r2SCAN gives LaNiOs [Imma] a N(EF) of 0.66 per eV per atom.

r2SCAN predicts that MoY3B7 [Cmcm, #63] has a N(EF) of 0.17 per eV per atom.